Simulation summary

- ZnAl2GeN4 (No. 121), p-type carriers: r2SCAN+SOC Seebeck coefficient at 300 K (doping 1e+18 per cm³) 660 μV/K, Seebeck coefficient at 300 K (doping 1e+19 per cm³) 462 μV/K, Seebeck coefficient at 300 K (doping 1e+20 per cm³) 271 μV/K, Seebeck coefficient at 300 K (doping 1e+21 per cm³) 127 μV/K
- Sr3Al2Ge2 (No. 71), p-type carriers: HSE06+SOC Seebeck coefficient at 300 K (doping 1e+18 per cm³) -1 μV/K, Seebeck coefficient at 300 K (doping 1e+19 per cm³) -1 μV/K, Seebeck coefficient at 300 K (doping 1e+20 per cm³) -2 μV/K
- Ag3O (No. 162), p-type carriers: HSE06+SOC Seebeck coefficient at 300 K (doping 1e+18 per cm³) -111 μV/K, Seebeck coefficient at 300 K (doping 1e+19 per cm³) -79 μV/K, Seebeck coefficient at 300 K (doping 1e+20 per cm³) 131 μV/K, Seebeck coefficient at 300 K (doping 1e+21 per cm³) 53 μV/K
- ZnGeO3 (No. 62), CB electrons: r2SCAN+SOC Seebeck coefficient at 300 K (doping 1e+18 per cm³) -319 μV/K, Seebeck coefficient at 300 K (doping 1e+19 per cm³) -140 μV/K, Seebeck coefficient at 300 K (doping 1e+20 per cm³) -37 μV/K
- calcio-olivine (Ca2SiO4), CB electrons: HSE06+SOC Seebeck coefficient at 300 K (doping 1e+18 per cm³) -417 μV/K, Seebeck coefficient at 300 K (doping 1e+19 per cm³) -225 μV/K, Seebeck coefficient at 300 K (doping 1e+20 per cm³) -74 μV/K
- IOF3 (No. 19), p-type carriers: HSE06+SOC Seebeck coefficient at 300 K (doping 1e+18 per cm³) 550 μV/K, Seebeck coefficient at 300 K (doping 1e+19 per cm³) 353 μV/K, Seebeck coefficient at 300 K (doping 1e+20 per cm³) 167 μV/K, Seebeck coefficient at 300 K (doping 1e+21 per cm³) 50 μV/K
- cubic ZrP2O7 (No. 205), CB electrons: r2SCAN+SOC Seebeck coefficient at 300 K (doping 1e+18 per cm³) -608 μV/K, Seebeck coefficient at 300 K (doping 1e+19 per cm³) -410 μV/K, Seebeck coefficient at 300 K (doping 1e+20 per cm³) -220 μV/K, Seebeck coefficient at 300 K (doping 1e+21 per cm³) -71 μV/K
- galena (PbS) (No. 225), CB electrons: r2SCAN+SOC (remark: The undoped crystal's own electrons and holes change the coefficient by 10 μV/K or more up to 10¹⁸ per cm³ at 300 K, up to 10¹⁹ at 600 K and up to 10¹⁹ at 900 K, and the second set's often at heavier doping and lower temperature too. Those values hang on the gap, and on giving electrons and holes the same relaxation time. r2SCAN usually makes a gap too narrow. HSE06 gives these bands a gap of 0.29 eV) Seebeck coefficient at 300 K (doping 1e+18 per cm³) -268 μV/K, Seebeck coefficient at 300 K (doping 1e+19 per cm³) -132 μV/K, Seebeck coefficient at 300 K (doping 1e+20 per cm³) -55 μV/K